Simulation summary

Ta6MnFe5 in Immm, orthorhombic
functional: r2SCAN meta-GGA
unit cell volume (24 atoms): 343.2 Å³

orthorhombic perovskite praseodymium indate
functional: r2SCAN meta-GGA
volume of the unit cell (20 atoms): 277.4 Å³
volume per atom: 13.87 Å³

L21 Cu2NiSn
functional: DFT (PBEsol)
conventional cell volume (Z = 4): 214.0 Å³

Y2Fe17C2 in C2/m, monoclinic
functional: DFT (PBE)
unit-cell volume: 527.9 Å³
number of formula units Z: 2
volume per atom: 12.57 Å³

Tl5Si2 in P-3m1, trigonal
functional: r2SCAN meta-GGA
conventional cell volume (77 atoms): 2177 Å³

MnPdCo6 in P-6m2, hexagonal
functional: PET-OMat-S (machine-learned potential)
unit cell volume: 93.41 Å³
number of formula units Z: 1

Mg5Zn2Se7 in Immm, orthorhombic
functional: DFT-LDA
cell volume: 546.7 Å³
number of formula units Z: 2

AgIn2GaF6 in P-3m1
functional: r2SCAN+SOC
cell volume V: 180.8 Å³
number of formula units Z: 1

BiCu(CO3)2 in P21/c
functional: r2SCAN+rVV10
cell volume: 487.2 Å³
number of atoms in the cell: 40

CuCd2InSe4 in I-42m
functional: DFT (PBEsol)
unit-cell volume (Z = 2): 418.5 Å³

PbSrSn2O6 in Pmm2, orthorhombic
functional: MACE-MPA-0+D3(BJ) (machine-learned potential)
unit cell volume: 138.0 Å³
number of formula units Z: 1
volume per atom: 13.80 Å³

ReRh3 in P6_3/mmc, hexagonal
functional: SevenNet-0 (machine-learned potential)
cell volume V (8 atoms): 114.8 Å³
volume per atom: 14.35 Å³

beryllium monoxide in F-43m, cubic
functional: DFT (PBEsol)
conventional cell volume: 55.02 Å³
number of formula units Z: 4

TaPd2 in C2/m, monoclinic
functional: DFT (PBEsol)
unit cell volume (6 atoms): 91.61 Å³

In15SnO24 in R-3, rhombohedral
functional: r2SCAN meta-GGA
unit cell volume (hexagonal axes): 1580 Å³
number of atoms in the cell: 120
volume per atom: 13.17 Å³

Ca4SeTe3 in P-4m2
functional: DFT (PBEsol)
unit cell volume (8 atoms): 283.6 Å³

Ta4Pt4Al3In in P-43m, cubic
functional: r2SCAN meta-GGA
unit cell volume: 225.0 Å³
number of formula units Z: 1

AlHTe in P2_1/c, monoclinic
functional: r2SCAN+rVV10
unit-cell volume: 249.7 Å³
number of atoms in the cell: 12
volume per atom: 20.81 Å³

HgCd3O4 in Pm-3m, cubic
functional: r2SCAN meta-GGA
conventional cell volume: 107.0 Å³
number of formula units Z: 1

BaSr3CaO5 in Cm
functional: DFT (PBEsol)
unit cell volume: 338.3 Å³
number of atoms in the cell: 20

Al4NPAs2 in Pm, monoclinic
functional: r2SCAN meta-GGA
conventional cell volume (8 atoms): 148.2 Å³
volume per atom: 18.53 Å³

KZnBi in P4/nmm, tetragonal
functional: r2SCAN meta-GGA
unit cell volume (6 atoms): 184.4 Å³
volume per atom: 30.73 Å³

CoIrAgAl3 in I4/mmm, tetragonal
functional: DFT (PBEsol)
volume of the conventional unit cell: 327.6 Å³
number of formula units Z: 4

NiH2F6 in C2/c, monoclinic
functional: r2SCAN+U
cell volume V: 379.1 Å³
number of formula units Z: 4

rhombohedral BiAlO3
functional: HSE06 hybrid DFT
unit cell volume (hexagonal axes): 333.1 Å³
number of formula units Z: 6
volume per atom: 11.10 Å³

Ag3ZnGaAl in P2_1/m, monoclinic
functional: r2SCAN meta-GGA
unit-cell volume (12 atoms): 196.0 Å³

La3Co4Ga2 in C2/m, monoclinic
functional: r2SCAN meta-GGA
cell volume: 361.8 Å³
number of atoms in the cell: 18

RuZn3Cd3 in C2/m, monoclinic
functional: r2SCAN meta-GGA
unit cell volume (14 atoms): 249.4 Å³

Ba7MgGe8O24 in P1
functional: HSE06 hybrid DFT
volume of the conventional unit cell: 678.4 Å³
number of atoms in the cell: 40

MgZnHf2O6 in R3
functional: DFT (PBEsol)
volume of the unit cell (hexagonal axes): 339.8 Å³
number of formula units Z: 3

karrooite (magnesium dititanate) in Cmcm, orthorhombic
functional: rigid-ion Morse (force field)
conventional cell volume: 372.8 Å³
number of atoms in the cell: 32

CaGeP2 in I-42d, tetragonal
functional: DFT-LDA
unit cell volume (Z = 4): 348.3 Å³